Computed values

KCaHgSb (P$\bar{4}$3m) was studied in DFT-PBEsol, where its volume of the unit cell (16 atoms) equals 482.0 Å³.